cubic SrCaAgAu (space group F-43m, #216), 197Au Mössbauer effect by r²SCAN → electric quadrupole splitting at the gold nucleus 0.00 mm/s